First-principles data

DFT (r2SCAN) run on tetragonal Pd7ZnP2Te2 (I4/mmm) finished: color coordinate L* = 86, CIELAB red-green coordinate a* = -1, CIE 1976 b* coordinate = 5, CIE 1976 a,b chroma = 5
DFT (r2SCAN) run on Ti (Cmcm) finished: color coordinate L* = 80, CIELAB red-green coordinate a* = 2, CIE 1976 b* coordinate = 1, CIE 1976 a,b chroma = 2
DFT (r2SCAN) run on orthorhombic YCd3 (Cmcm) finished: color coordinate L* = 81, CIELAB red-green coordinate a* = 2, CIE 1976 b* coordinate = 5, CIE 1976 a,b chroma = 5
DFT (r2SCAN) run on tetragonal Ag15InSn4 (P4/mmm) finished: color coordinate L* = 87, CIELAB red-green coordinate a* = 10, CIE 1976 b* coordinate = 7, CIE 1976 a,b chroma = 12
DFT (r2SCAN) run on tetragonal Ti2VIr (P4_2/mmc) finished: color coordinate L* = 84, CIELAB red-green coordinate a* = -1, CIE 1976 b* coordinate = 8, CIE 1976 a,b chroma = 8
DFT (r2SCAN) run on monoclinic SrRuSn2 (P2_1/m) finished: color coordinate L* = 75, CIELAB red-green coordinate a* = -3, CIE 1976 b* coordinate = 7, CIE 1976 a,b chroma = 8
DFT (r2SCAN) run on Pd2AuSe3 (P-3m1) finished: color coordinate L* = 83, CIELAB red-green coordinate a* = 0.00, CIE 1976 b* coordinate = 0.00, CIE 1976 a,b chroma = 0.00
DFT (r2SCAN) run on orthorhombic NiRu5Al6 (Immm) finished: color coordinate L* = 69, CIELAB red-green coordinate a* = 1, CIE 1976 b* coordinate = -1, CIE 1976 a,b chroma = 2